Within Boltzmann equation in r²SCAN+U, with Cu's mass set to 254, A-site-ordered perovskite SrCu3Sn4O12 (temperature: 300, mass of: Cu, mass: 254.0) is found to have a mean fractional linewidth ⟨Γ/ω⟩ at room temperature from the phonon BTE (r2SCAN+U, one element assigned a different mass) of 1.32 % and a ratio of four-phonon to total scattering for heat-transporting modes at room temperature in an r2SCAN+U BTE calculation with the mass of one atomic species altered of 4.1 %.